GePt2Sc2Si3 [Cm] was studied in DFT-r2SCAN, where its EFG Vzz (Ge) equals 7.75 ×10²¹ V/m², its η of the EFG at Ge equals 0.34, its Ge quadrupolar coupling magnitude equals 36.7 MHz and its highest nuclear quadrupole resonance frequency of germanium equals 6.06 MHz.
FrPaCl6 [R-3m] was studied in DFT-HSE06, where its computed minimum direct band gap equals 4.18 eV, its computed electronic band gap Eg with SOC included equals 3.99 eV and its computed direct gap Eg,dir with spin-orbit coupling included equals 3.99 eV.
the antimony telluride (0001) (R-3m)/silicon nitride (10-10) (P31c) interface was studied in r2SCAN+rVV10, where its W_sep equals 0.80 J/m2, its minimum distance across the interface d_min equals 2.09 Å and its interfacial dipole equals -0.03 eV.
Within DFT-r2SCAN, CaPt4Y [F-43m] is found to have a real permittivity ε′ at 633 nm of 2.4 and an ε″(633 nm) of 20.
Within DFT-r2SCAN, Cu2EuGaO7Sr2 [Ima2] is found to have an arithmetic mean of the phonon frequencies of 288 cm^-1, a Debye temperature θD from the average phonon frequency of 553 K, a width of the largest phonon bandgap of 15 cm^-1, a ZPVE of 53.6 meV atom⁻¹ and a specific heat at constant volume at 298 K of 0.423 kJ/(kg K).
LiH2SI [Pmma] was studied in r2SCAN+rVV10, where its H quadrupolar coupling magnitude equals 0.135 MHz, its highest nuclear quadrupole resonance frequency of hydrogen equals 0.106 MHz, its EFG Vzz (S) equals -20.2 ×10²¹ V/m², its η of the EFG at S equals 0.64, its S quadrupolar coupling magnitude equals 33.9 MHz and its highest nuclear quadrupole resonance frequency of sulfur equals 18.1 MHz.
Within DFT-HSE06, AuHfIr [Cmcm] is found to have a N(E) within ~0.2 eV of EF of 0.408 states/eV per atom.
glassy Ge5Sb34Se56S5 (at.%) was studied in r2SCAN+rVV10 (remark: a learned potential made the glass; its conductivities tend to be high), where its κ_min (Cahill-Pohl, 300 K) equals 0.26 W m⁻¹ K⁻¹, its high-T Cahill-Watson-Pohl minimum thermal conductivity equals 0.26 W m⁻¹ K⁻¹, its speed of sound (longitudinal) equals 2.25 km s⁻¹ and its transverse sound speed cT equals 1.18 km s⁻¹.
Within DFT-r2SCAN, CeB4 [P4/mbm] is found to have a resistivity × MFP, worst axis of 21.9 ×10⁻¹⁶ Ω m² and a transport spin polarisation of -30 %.
Within r2SCAN+rVV10, AuBaSb3 [P2_1/m] is found to have an EFG Vzz (Ba) of -4.45 ×10²¹ V/m², a η of the EFG at Ba of 0.14, a Ba quadrupolar coupling magnitude of 25.4 MHz and a highest nuclear quadrupole resonance frequency of barium of 12.7 MHz.
CsIn5S8 [C2/m] was studied in DFT-HSE06, where its computed minimum direct band gap equals 2.39 eV and its computed electronic band gap Eg with SOC included equals 2.32 eV.
Y2AuGa [Amm2] was studied in DFT-r2SCAN, where its σ_abs/V for a small spherical nanoparticle in water at λ = 400–700 nm equals 26 μm²/μm³ and its σ_abs/V for a small spherical nanoparticle in water at λ = 700–1350 nm equals 6.0 μm²/μm³.
AgMgAlF6 [P-31c] was studied in DFT-r2SCAN, where its effective mass of electrons in the (001) plane equals 0.62 m_e and its effective electron mass in the c direction equals 0.58 m_e.
The S vacancy in AlCu2InS4 [I-42m] (in the growth environment that most promotes this defect) was studied in r2SCAN with HSE06 band edges (remark: further charges may be stable), where its formation energy (charge 0, Fermi level at VBM) equals 1.73 eV.
Cl substituting for O in zircon-type CeO4Si was studied in r2SCAN with HSE06 band edges (remark: further charges may be stable), where its emission bandwidth at room temperature for hole capture by a center of charge 0 equals 0.49 eV.
Within DD-RSH-CAM, As2Be3 [P6_3/mmc] is found to have a computed minimum direct energy gap of 2.766 eV.
Au13Ge2 [P-1] was studied in DFT-r2SCAN, where its resistivity × MFP, worst axis equals 23.0 ×10⁻¹⁶ Ω m².
Within r2SCAN+rVV10, a CuAu (101)/magnesium gallate (001) stack (remark: this method failed a lab check: a work of adhesion's change between two substrates) is found to have a W_sep of 0.67 J/m2, a work of adhesion (capped at twice the metal surface energy) of 0.67 J/m2 and a wetting angle θ of 122 °.
Within DFT-r2SCAN, RuSbSc [P-62m] is found to have a bare intraband plasma frequency ħω_p of 3.63 eV, a minimum Drude plasma frequency over polarization directions of 1.45 eV, a lowest plasmon energy of 18.28 eV, a solar absorptance αs (opaque) of 48 %, a luminous transmittance T_lum for a 10 nm thin film of 22 % and a width of the hyperbolic frequency range of 0.43 eV.
Cu10HfSc [Pmmm] was studied in DFT-r2SCAN, where its N(EF) equals 0.66 per eV per atom.
Within Slack's formula on r2SCAN+U's elastic constants, As4Cd3Cu2O16 [P1] is found to have a lattice thermal conductivity at room temperature from the Slack model of 0.7 W m⁻¹ K⁻¹.
The (100) surface of SrAl2Te4 [P4/nbm] was studied in r2SCAN+rVV10, where its specific surface energy equals 0.32 J/m2.
Within r2SCAN+rVV10, Ba3SrTe4 [Cmmm] (for T = 300 K) is found to have a lattice contribution to the thermal conductivity of 6.1 W m⁻¹ K⁻¹, a κ_lat without phonon-isotope scattering of 6.2 W m⁻¹ K⁻¹, a lattice contribution to the thermal conductivity with 100 nm grains of 4.1 W m⁻¹ K⁻¹, a lattice heat diffusivity of 6.2 mm²/s, a volumetric heat capacity at constant volume of 0.98 MJ/(m³ K) and a heat-capacity-weighted relative anharmonic linewidth (% of phonon frequency) of 0.94.
AgB3O5 [Pna2_1] was studied in DFT-r2SCAN, where its linear pressure coefficient of Eg equals 12.6 meV/GPa, its computed band-gap deformation potential dE_g/d ln V equals -1.38 eV, its computed rate of change of the minimum vertical gap with the natural logarithm of volume equals -1.38 eV and its bulk modulus equals 110 GPa.
Rb2Se2O7 [C2/c] (temperature: 300) was studied in Boltzmann equation in r2SCAN, where its r2SCAN average phonon linewidth-to-frequency ratio at room temperature equals 33.4 %.
Within DFT-r2SCAN, B19 IrW is found to have a DOS(EF) (with SOC) of 0.58 per eV per atom and a cohesive energy Ec including the spin-orbit interaction of 7.29 eV per atom.
CaYV2O6 [P21] was studied in DFT-HSE06, where its computed band-gap energy equals 1.98 eV.
Within DFT-PBEsol, a (001)-oriented surface of InNi8Sn2 [Immm] (10.9 Å thick) is found to have a N(E) within ~0.2 eV of EF of 1.012 states/eV per atom.
Within LAK, ZnNiP [F-43m] is found to have an enthalpy of formation of -0.17 eV per atom.
Within r2SCAN+U, NbO4V [Cmm2] is found to have a volume per atom of 11.1 A^3/atom.
PtIn6Si2O9 [Fm-3m] (at 600 K) was studied in DFT-r2SCAN, where its lattice contribution to the thermal conductivity equals 1.6 W m⁻¹ K⁻¹, its κ_lat without phonon-isotope scattering equals 1.6 W m⁻¹ K⁻¹, its lattice contribution to the thermal conductivity with 100 nm grains equals 1.4 W m⁻¹ K⁻¹, its lattice heat diffusivity equals 0.57 mm²/s, its volumetric heat capacity at constant volume equals 2.79 MJ/(m³ K) and its heat-capacity-weighted relative anharmonic linewidth (% of phonon frequency) equals 7.9.
Within r2SCAN with HSE06 band edges, the Mg self-interstitial in Mg3O6W [R-3] (in the growth environment that most promotes this defect) (remark: further charges may be stable) is found to have a formation energy with the Fermi level at midgap of 0.06 eV.